Calculated properties

Task: estimate the r2SCAN result for stenonite (Sr2Al(CO3)F5).
Answer: unit cell volume 615.4 Å³ and number of atoms in the cell 48

Task: estimate the r2SCAN+D3(BJ)-ATM result for K2TaNbO6 (P4/mmm).
Answer: unit cell volume 126.7 Å³, number of atoms in the cell 10 and volume per atom 12.67 Å³